Simulation summary

Crystal  Space group  Theory  Result
GdLuNi4  F-43m  DFT-r2SCAN  unit cell volume (Z = 4) 354.0 Å³
PbZrSr2O6  P4/mmm, no. 123  WC  unit-cell volume (10 atoms) 147.7 Å³
InB3As2SbP  Pm, no. 6  HISS  cell volume (8 atoms) 148.5 Å³; volume per atom 18.56 Å³
KNaLaTaO5  P4/nmm  DFT-r2SCAN  cell volume V 278.5 Å³; number of atoms in the cell 18